r2SCAN+rVV10 with HSE06 band edges run on monolayer Mo0.75W0.25Te2 stacked on monolayer MoTeS (remark: this method failed a lab check: barrier for holes) finished: hole barrier from the lower sheet into the upper = -1.08 eV
r2SCAN+rVV10 with HSE06 band edges run on SnS on CdI2 (remark: this method failed a lab check: barrier for holes) finished: hole barrier from the lower sheet into the upper = -1.603 eV